Computed values

When PtPdSb4 (Fd-3m) is calculated with PBEsol+DMFT, the electronic heat capacity coefficient γ is 3.150 mJ/(mol K²).